According to HSE06, a Zn vacancy defect (VZn) in ordered Mg₀.₂₅Zn₀.₇₅Se (space group I-42m) (Wyck. 4d, x/a = 0, y/b = 0.5, z/c = 0.25) (remark: further charges may be stable) has a (2+/0) thermodynamic transition level above the valence band edge of 0.49 eV, a (2+/0) thermodynamic transition level below the conduction band edge of 2.19 eV, a (0/-) thermodynamic transition level above the valence band edge of 0.94 eV, a (0/-) thermodynamic transition level below the conduction band edge of 1.74 eV, a (-/2-) thermodynamic transition level above the valence band edge of 0.98 eV and a (-/2-) thermodynamic transition level below the conduction band edge of 1.70 eV.

According to HSE06, Zn on Cu's site in stannite Cu2ZnSiTe4 (space group I-42m) (remark: further charges may be stable) has a (+/0) thermodynamic transition level above the valence band edge of 1.12 eV and a (+/0) thermodynamic transition level below the conduction band edge of 0.02 eV.

At the r²SCAN+rVV10 with HSE06 band edges level, substitutional F on the Te site (FTe) in ordered Hg₀.₅Cd₀.₅Te (space group Pmn2₁) (position 2a, x/a = 0, y/b = 0.42, z/c = 0.87) shows a (+/-) thermodynamic transition level above the valence band edge of 0.54 eV and a (+/-) thermodynamic transition level below the conduction band edge of 0.18 eV.

At the r2SCAN level, substitutional Yb on the Si site (YbSi) in a-Si₀.₄₂₈₆N₀.₅₇₁₄ (site-averaged) (remark: the same calculation in HSE06 failed its lab check in oxides; a learned potential made the glass) shows a (0/-) thermodynamic transition level above the valence band edge of 0.37 eV and a (-/2-) thermodynamic transition level above the valence band edge of 2.61 eV.

According to HSE06, substitutional Sn on the Bi site (SnBi) in LaBiO₄ (space group C2/c) has a (3+/0) thermodynamic transition level above the valence band edge of 1.13 eV, a (3+/0) thermodynamic transition level below the conduction band edge of 1.32 eV, a (0/-) thermodynamic transition level above the valence band edge of 1.16 eV and a (0/-) thermodynamic transition level below the conduction band edge of 1.30 eV.

At the r²SCAN with HSE06 band edges level, an Ag vacancy defect (VAg) in Ag₃NSeO₃ (space group R3c) shows a (+/0) thermodynamic transition level above the valence band edge of 0.47 eV and a (+/0) thermodynamic transition level below the conduction band edge of 1.39 eV.

At the r²SCAN with HSE06 band edges level, N on O's site in Ag2CdO4 (space group I41/a) shows a (0/-) thermodynamic transition level above the valence band edge of 2.04 eV and a (0/-) thermodynamic transition level below the conduction band edge of 0.11 eV.

At the r²SCAN with HSE06 band edges level, the O self-interstitial (Oᵢ) in high-temperature monoclinic bismuth(III) phosphate (remark: further charges may be stable) shows a (+/0) thermodynamic transition level above the valence band edge of 0.87 eV, a (+/0) thermodynamic transition level below the conduction band edge of 4.42 eV, a (0/2-) thermodynamic transition level above the valence band edge of 2.32 eV and a (0/2-) thermodynamic transition level below the conduction band edge of 2.97 eV.

According to r²SCAN with HSE06 band edges, substitutional F on the S site (FS) in Cu₂MgSiSe₃S (space group Cm) has a (+/-) thermodynamic transition level above the valence band edge of 1.31 eV and a (+/-) thermodynamic transition level below the conduction band edge of 0.91 eV.

At the r²SCAN with HSE06 band edges level, Ge on Sb's site in half-Heusler NbRuSb (space group F-43m) shows a (0/-) thermodynamic transition level above the valence band edge of 0.01 eV and a (0/-) thermodynamic transition level below the conduction band edge of 1.01 eV.

At the HSE06 level, an As-on-Al antisite (AsAl) in zincblende aluminum arsenide (space group F-43m) shows a (2+/+) thermodynamic transition level above the valence band edge of 0.68 eV, a (2+/+) thermodynamic transition level below the conduction band edge of 1.41 eV, a (+/0) thermodynamic transition level above the valence band edge of 1.15 eV and a (+/0) thermodynamic transition level below the conduction band edge of 0.94 eV.

According to HSE06, the Pb self-interstitial (Pbᵢ) in β-lead tellurite has a (4+/2+) thermodynamic transition level above the valence band edge of 1.11 eV, a (4+/2+) thermodynamic transition level below the conduction band edge of 2.71 eV, a (2+/0) thermodynamic transition level above the valence band edge of 2.87 eV, a (2+/0) thermodynamic transition level below the conduction band edge of 0.96 eV, a (0/-) thermodynamic transition level above the valence band edge of 3.19 eV and a (0/-) thermodynamic transition level below the conduction band edge of 0.63 eV.

At the HSE06 level, interstitial Hg in MgHgSe2 (space group P3m1) (remark: further charges may be stable) shows a (2+/0) thermodynamic transition level above the valence band edge of 0.95 eV and a (2+/0) thermodynamic transition level below the conduction band edge of 0.19 eV.

At the HSE06 level, interstitial H in Cd3Se2S (space group Cc) shows a (+/0) thermodynamic transition level above the valence band edge of 1.67 eV and a (+/0) thermodynamic transition level below the conduction band edge of 0.02 eV.

According to HSE06, K on Ba's site in Ba2Hf3O8 (space group C2/m) has a (+/-) thermodynamic transition level above the valence band edge of 0.90 eV and a (+/-) thermodynamic transition level below the conduction band edge of 4.81 eV.

At the r²SCAN with HSE06 band edges level, substitutional Sr on the Ag site (SrAg) in Ag₂Al₂SeS₃ (space group C2) shows a (+/0) thermodynamic transition level above the valence band edge of 2.86 eV and a (+/0) thermodynamic transition level below the conduction band edge of 0.05 eV.

At the r²SCAN with HSE06 band edges level, an O vacancy defect (VO) in Ba₂CaMoO₆ (space group Fm-3m) (remark: further charges may be stable; The perfect crystal gains by a distortion that a defect or a carrier set off in another calculation, so it is probably unstable at 0 K, and these numbers are for the undistorted form) shows a (2+/+) thermodynamic transition level above the valence band edge of 2.63 eV and a (2+/+) thermodynamic transition level below the conduction band edge of 0.82 eV.

At the HSE06 level, As on Ga's site in Ga27As26N (space group P1) (site 1a at 0.26 0.52 0.93) (remark: further charges may be stable) shows a (2+/+) thermodynamic transition level above the valence band edge of 0.58 eV, a (2+/+) thermodynamic transition level below the conduction band edge of 0.49 eV, a (+/0) thermodynamic transition level above the valence band edge of 0.94 eV and a (+/0) thermodynamic transition level below the conduction band edge of 0.13 eV.

At the r²SCAN+rVV10 with HSE06 band edges level, interstitial H (Hᵢ) in diindium triselenide (In₂Se₃) (space group Cc) (remark: further charges may be stable) shows a (+/-) thermodynamic transition level above the valence band edge of 1.46 eV and a (+/-) thermodynamic transition level below the conduction band edge of 0.02 eV.

At the r²SCAN with HSE06 band edges level, the Ca self-interstitial (Caᵢ) in CaZn₃O₄ (space group Cm) (remark: further charges may be stable) shows a (2+/+) thermodynamic transition level above the valence band edge of 2.85 eV, a (2+/+) thermodynamic transition level below the conduction band edge of 0.17 eV, a (+/0) thermodynamic transition level above the valence band edge of 2.98 eV and a (+/0) thermodynamic transition level below the conduction band edge of 0.04 eV.

According to r²SCAN with HSE06 band edges, substitutional vanadium on the Zn site in defect spinel Zn₂Ti₃O₈ (remark: further charges may be stable) has a (3+/2+) thermodynamic transition level above the valence band edge of 2.82 eV, a (3+/2+) thermodynamic transition level below the conduction band edge of 1.59 eV, a (2+/+) thermodynamic transition level above the valence band edge of 2.83 eV and a (2+/+) thermodynamic transition level below the conduction band edge of 1.58 eV.

According to HSE06, an O vacancy defect (VO) in LuBiO₃ (space group Pnma) (8d site (0.18, 0.56, 0.67)) (remark: further charges may be stable) has a (2+/0) thermodynamic transition level above the valence band edge of 2.10 eV and a (2+/0) thermodynamic transition level below the conduction band edge of 1.86 eV.

According to PBE0, a Si–vacancy defect pair (SiZr–VZr) in baddeleyite (zirconium oxide) (remark: the host may rearrange around Si_Zr–v_Zr(0); Si_Zr–v_Zr(-4) may not be converged) has a (0/4-) thermodynamic transition level above the valence band edge of 2.07 eV.

At the r²SCAN with HSE06 band edges level, substitutional Li on the Mg site (LiMg) in cubic magnesium germanide shows a (0/-) thermodynamic transition level above the valence band edge of 0.02 eV and a (0/-) thermodynamic transition level below the conduction band edge of 0.49 eV.

According to r²SCAN+rVV10 with HSE06 band edges, N on S's site in WS2 (space group P-6m2) (site 2h at 1/3 2/3 0.08) (remark: further charges may be stable) has a (0/-) thermodynamic transition level above the valence band edge of 0.28 eV and a (0/-) thermodynamic transition level below the conduction band edge of 1.40 eV.

At the HSE06 level, substitutional Mg on the In site (MgIn) in AgInTeSe (space group Cc) shows a (0/-) thermodynamic transition level above the valence band edge of 0.04 eV and a (0/-) thermodynamic transition level below the conduction band edge of 0.88 eV.

According to DD-RSH-CAM, a Se vacancy defect (VSe) in AgGaSiSe₄ (space group I-4) has a (2+/0) thermodynamic transition level above the valence band edge of 0.85 eV, a (2+/0) thermodynamic transition level below the conduction band edge of 2.24 eV, a (0/-) thermodynamic transition level above the valence band edge of 1.78 eV, a (0/-) thermodynamic transition level below the conduction band edge of 1.31 eV, a (-/2-) thermodynamic transition level above the valence band edge of 2.29 eV and a (-/2-) thermodynamic transition level below the conduction band edge of 0.80 eV.

At the r²SCAN with HSE06 band edges level, the Ta self-interstitial (Taᵢ) in wolframite-type gallium tantalate (space group P2/c) (remark: further charges may be stable) shows a (0/-) thermodynamic transition level above the valence band edge of 4.38 eV, a (0/-) thermodynamic transition level below the conduction band edge of 0.76 eV, a (-/2-) thermodynamic transition level above the valence band edge of 4.94 eV and a (-/2-) thermodynamic transition level below the conduction band edge of 0.20 eV.

According to r²SCAN with HSE06 band edges, a Nb-on-In antisite (NbIn) in indium niobate (InNbO₄) (space group P2/c) has a (2+/+) thermodynamic transition level above the valence band edge of 3.68 eV and a (+/0) thermodynamic transition level above the valence band edge of 4.08 eV.

At the HSE06 level, substitutional O on the F site (OF) in barium zinc fluoride (BaZnF₄) (space group Cmc2₁) (position 4a, x/a = 0, y/b = 0.47, z/c = 0.36) shows a (+/0) thermodynamic transition level above the valence band edge of 0.69 eV, a (+/0) thermodynamic transition level below the conduction band edge of 6.45 eV, a (0/-) thermodynamic transition level above the valence band edge of 2.73 eV and a (0/-) thermodynamic transition level below the conduction band edge of 4.41 eV.

According to r²SCAN+rVV10 with HSE06 band edges, the Si self-interstitial (Siᵢ) in Ca₂SiSe₄ (space group Pnma) has a (4+/2+) thermodynamic transition level above the valence band edge of 0.23 eV, a (4+/2+) thermodynamic transition level below the conduction band edge of 3.23 eV, a (2+/0) thermodynamic transition level above the valence band edge of 1.37 eV, a (2+/0) thermodynamic transition level below the conduction band edge of 2.08 eV, a (0/-) thermodynamic transition level above the valence band edge of 2.35 eV and a (0/-) thermodynamic transition level below the conduction band edge of 1.11 eV.

According to r²SCAN+rVV10 with HSE06 band edges, H vacancy in Na2SiO2(OH)2·4H2O (space group P-1) (site 2i at 0.28 0.92 0.44) has a (+/0) thermodynamic transition level above the valence band edge of 1.24 eV, a (+/0) thermodynamic transition level below the conduction band edge of 5.16 eV, a (0/-) thermodynamic transition level above the valence band edge of 2.08 eV and a (0/-) thermodynamic transition level below the conduction band edge of 4.33 eV.